Computed values

[r2SCAN+rVV10] CuPRb₂ (Cmcm, No. 63): magnetization M = 0.00 μB/atom
[r2SCAN+rVV10] Ge₂NiSe₄ (P2/m, No. 10): magnetization M = 0.00 μB/atom
[r2SCAN+U] CoO₆Tl₃ (Cmc2₁, No. 36): magnetization M = 0.00 μB/atom
[DFT (r2SCAN)] IrPTh (I4₁md, No. 109): magnetization M = 0.00 μB/atom
[DFT-PBE] Ca₂Ge₂Mg (P4/mbm, No. 127): magnetization M = 0.00 μB/atom
[DFT-PBE] LiBe2H5 (Pmc21): magnetization M = 0.00 μB/atom
[r2SCAN+rVV10] lanthanum diiodide (I4/mmm, No. 139): magnetization M = 0.00 μB/atom
[r2SCAN+rVV10] Cl₂PZr₂ (P6₃/mmc, No. 194): magnetization M = 0.13 μB/atom